Simulation summary

formula & symmetry & theory & remark & EO coefficient r22 [pm/V] \\
\hline
hexagonal MoSeS (molybdenum sulfide selenide) & P-6m2 & r2SCAN and r2SCAN+rVV10 & signs depend on the cell's orientation & 0.18 \\